DFT results

We ran PBEsol on CO2 in Ima2 and found that its unit cell volume (Z = 8) is 222.0 Å³ and its volume per atom is 9.248 Å³. We ran SOGGA11 on ZnAl2SnN4 in Pm and found that its unit cell volume is 94.80 Å³ and its number of formula units Z is 1.